DFT results

LiCu3 (Pm-3m, no. 221); r2SCAN+SOC; cell volume: 46.09 Å³; number of formula units Z: 1
Ca3AsBr3 (Pm-3m); HSE06+D3; unit-cell volume: 198.7 Å³; number of atoms in the cell: 7